C26H12Te8 in P-1 / PBEsol+D3 / hole mass (harmonic mean over directions): 1.345 m_e